Simulation summary

Q: What does rVV10 give for ZrS₂ (R3̄m)?
A: The volume is 23.6 Å³/atom.

In experiments on HfSe2 (phase not stated), the band gap is 1.13 eV (single crystal, 298 K, indirect, E perpendicular to c, optical transmission).
Task: estimate the HSE06+D3(BJ) result for HfSe2 (P63/mmc).
Answer: computed band-gap energy 0.17 eV

Task: estimate the r2SCAN+rVV10 result for amorphous Ge45Sb17Se28Te10 (remark: a learned potential made the glass; this method failed its lab check; its conductivities tend to be low).
Answer: thermal conductivity at 100 K from Allen-Feldman theory 0.164 W/mK, thermal conductivity at 150 K from Allen-Feldman theory 0.174 W/mK, thermal conductivity at 200 K from Allen-Feldman theory 0.178 W/mK, thermal conductivity at 250 K from Allen-Feldman theory 0.180 W/mK, thermal conductivity at 400 K from Allen-Feldman theory 0.182 W/mK and thermal conductivity at 500 K from Allen-Feldman theory 0.183 W/mK

Task: estimate the r2SCAN + SOC result for Ba₂Te₃ (P1̄) (remark: The undoped crystal's own electrons and holes change the coefficient by 10 μV/K or more up to 10¹⁸ per cm³ at 900 K, and the second set's often at heavier doping and lower temperature too. Those values hang on the gap, and on giving electrons and holes the same relaxation time. r2SCAN usually makes a gap too narrow. HSE06 gives these bands a gap of 1.41 eV).
Answer: intrinsic thermopower at 600 K -551 μV K⁻¹ and intrinsic thermopower at 900 K -413 μV K⁻¹

Task: estimate the DFT (PBEsol) result for AlPdZrLi (F4̄3m).
Answer: ΔHf -0.65 eV atom⁻¹

Q: What does DFT-LDA give for Mo₂Hf₃C₂N₃ (R3m) (P = 7.5 GPa)?
A: The computed band-gap energy is 0.00 eV.

Q: What does r2SCAN meta-GGA give for the (151) face of ScGe₂ (Cmcm)?
A: The electron work function is 3.65 eV.

Task: estimate the HSE06 hybrid DFT result for NiCdPbF₆ (P3̄1c).
Answer: max abs(m) in Ni atomic spheres 1.76 μ_B

Task: estimate the r2SCAN+rVV10 result for C₃H₅N₉ (P1̄).
Answer: ΔHf 0.10 eV atom⁻¹

Q: What does r2SCAN+rVV10 give for AmCoFrS₃ (Cmcm)?
A: The Co-projected spin moment magnitude from a calculation with spin-orbit coupling is 2.26 μ_B, the Am-projected spin moment magnitude from a calculation with spin-orbit coupling is 5.52 μ_B and the S-projected spin moment magnitude from a calculation with spin-orbit coupling is 0.15 μ_B.

Q: What does r2SCAN meta-GGA give for Ni₂Nb₃ (I4/mmm) (remark: without LO-TO splitting)?
A: The highest optical phonon frequency at Γ is 236 cm-1.

Task: estimate the r2SCAN meta-GGA result for Ti₄As₃ (I4̄3d).
Answer: volume 16.1 Å³/atom

Task: estimate the HSE06 hybrid DFT result for TiTaVCo₃Ge₂Bi (Cm).
Answer: computed minimum direct band gap 1.62 eV

Task: estimate the rVV10 result for SnTiZr₂Te₈ (P2/m).
Answer: DOS within ~0.4 eV of EF 0.484 states/eV per atom, Hill shear modulus 13.52 GPa, Hill Young's modulus EH 35.26 GPa and Voigt-Reuss-Hill Poisson ratio ν_VRH 0.304

Q: What does r2SCAN meta-GGA give for η-Ti₃N₂?
A: The EFG Vzz (N) is 0.01 ×10²¹ V/m².

Q: What does r2SCAN meta-GGA give for the (100) surface of SrBe2PAs (I4mm) (7.4 Å film) (remark: doubtful: the cells may differ in a second way, such as a distortion that only some of them made, so their differences needn't come from the stated change)?
A: The surface EA is 3.49 eV.

Task: estimate the r2SCAN meta-GGA result for Hf3NiBe2Al3 (P-62m).
Answer: D(EF) with spin-orbit interaction 0.31 per eV per atom and SOC-corrected cohesive energy 5.10 eV atom⁻¹

Q: What does r2SCAN+rVV10 give for a-Se₀.₅₇Ge₀.₁₇Si₀.₁₄Te₀.₁₂ (remark: a learned potential made the glass)?
A: The mass density (ρ) is 3.98 g/cm^3.

Q: What does r2SCAN+rVV10 give for 6R-PbI₂ (R3̄m)?
A: The gravimetric heat capacity at constant volume (298 K) is 0.161 J/(g K).

Q: What does TPSS give for AlNiMoTa (F4̄3m)?
A: The DOS within ~0.2 eV of EF is 0.465 states/eV per atom and the average Fermi velocity is 2.293 10⁵ m/s.

Task: estimate the r2SCAN meta-GGA result for Ir₃YB₂ (P6/mmm).
Answer: highest phonon energy ħω_max 90 meV

Task: estimate the r2SCAN meta-GGA result for the (101̄0) face of Ga₃Ti₁₀Sb₃ (P6̄2m).
Answer: γ_surf 1.67 J/m²

Q: What does HSE06+D3 give for ZrHf₃S₈ (R3̄m) (under uniaxial strain of +2.4% in the [11̄00] direction)?
A: The volume is 23.7 Å³/atom.

Task: estimate the r2SCAN+rVV10 result for Bi₂S₆O₂₁ (P1̄).
Answer: energy above hull (E_hull) 0.0 meV per atom, cohesive energy 4.29 eV atom⁻¹, calculated density 4.16 g/cm^3 and formation energy per atom including spin-orbit coupling -1.368 eV atom⁻¹